Simulation summary

η-Ti$_{4}$Ni$_{2}$O
functional: PBE+D3
unit-cell volume: 1399 Å³
number of atoms in the cell: 112

GeSb$_{2}$S$_{4}$ (R3m, #160)
functional: rVV10
unit-cell volume (hexagonal axes, 21 atoms): 510.1 Å³

Ag6SnSO8 (I41/amd)
functional: DFT (r2SCAN)
unit cell volume (Z = 4): 931.1 Å³

K$_{2}$Cu$_{3}$Ge$_{5}$O$_{14}$ (P$\bar{1}$, #2)
functional: r²SCAN+U
cell volume: 325.0 Å³
number of atoms in the cell: 24

W$_{3}$S$_{2}$Se$_{2}$Te$_{2}$ (P3m1, #156)
functional: r²SCAN+D3(BJ)
unit cell volume (9 atoms): 195.1 Å³

TiNbPt$_{3}$Al$_{3}$ (Pmm2, #25)
functional: PET-OMat-S (machine-learned potential)
unit cell volume (8 atoms): 125.7 Å³

B$_{2}$NP (P$\bar{4}$m2, #115)
functional: vdW-DF3-opt2
conventional cell volume (Z = 1): 34.90 Å³

TaW (R$\bar{3}$m, #166)
functional: DFT (PBEsol)
unit-cell volume (hexagonal axes, 6 atoms): 102.4 Å³

diamond-cubic Ge (Fd$\bar{3}$m, #227)
functional: MACE-MPA-0 (machine-learned potential)
unit cell volume (8 atoms): 187.1 Å³
volume per atom: 23.38 Å³

NaInBr$_{4}$ (P3m1, #156)
functional: r²SCAN+D4
volume of the conventional unit cell: 165.3 Å³
number of formula units Z: 1
volume per atom: 27.55 Å³

Cs$_{2}$Ge$_{3}$Te$_{5}$ (C2/m, #12)
functional: DFT (r2SCAN)
cell volume (20 atoms): 779.1 Å³
volume per atom: 38.96 Å³

Pb$_{2}$HfZrO$_{6}$ (R3m, #160)
functional: DFT (PBEsol)
volume of the unit cell (hexagonal axes): 428.4 Å³
number of formula units Z: 3

Bi3As3Te4Se2 (P3m1)
functional: PBE+D3(BJ)
volume of the unit cell (Z = 1): 333.4 Å³
volume per atom: 27.78 Å³

cubic GeTe
functional: DFT (PBE)
unit cell volume: 220.9 Å³
number of formula units Z: 4

Pt3SeS5 (Cm)
functional: PET-OMat-S+D3(BJ) (machine-learned potential)
remark: doubtful: it relaxed to a cell whose proportions differ from the given one's by over 8%
volume of the conventional unit cell: 319.3 Å³
number of formula units Z: 2
volume per atom: 17.74 Å³

zinc-blende InAs
functional: PW91
unit cell volume: 234.7 Å³
number of formula units Z: 4